Calculations on YRhPtSi₂ in P4/nmm with DFT (r2SCAN) yield a states at the Fermi level per eV per atom of its element (Y 4d) of 0.49, a states at the Fermi level per eV per atom of its element (Rh 4d) of 0.29, a states at the Fermi level per eV per atom of its element (Pt 5d) of 0.13 and a states at the Fermi level per eV per atom of its element (Si 3p) of 0.21.
With DFT (r2SCAN), we obtain for 4H-barium rhodate a states at the Fermi level of 0.49 per eV per atom.
With r²SCAN+rVV10, we obtain for KSn₂Cl₅ in I4/mcm a formation energy of -1.51 eV/atom.
Calculations on AgGe3Te4 in Imm2 with r²SCAN+rVV10 yield a computed band gap of 0.00 eV.
With r²SCAN+rVV10, we obtain for CsCuPaSe₃ in Cmcm an electrons per atom (filled shells, Cs 5p) of 6.0, a band centre from the valence band top (filled shells, Cs 5p) of -9.38 eV, an electrons per atom (filled shells, Cu 3d) of 9.7, a band centre from the valence band top (filled shells, Cu 3d) of -2.74 eV, an electrons per atom (filled shells, Pa 6d) of 2.5 and an electrons per atom (filled shells, Pa 5f) of 1.9.
With DFT (r2SCAN), we obtain for KSrY(BO₃)₂ in P2₁/m an energy above hull of 0.0 meV/atom, a cohesive energy of 6.34 eV/atom and a density of 3.81 g/cm³.
Calculations on C₄H₅NO₃ in P2₁2₁2₁ with r²SCAN+rVV10 yield an electron effective mass of 27.00 m_e.
With DFT (r2SCAN), we obtain for TiAgAl2 in P4/mmm an interband ε2 (3 eV) of 18 and an interband ε2 (5 eV) of 7.7.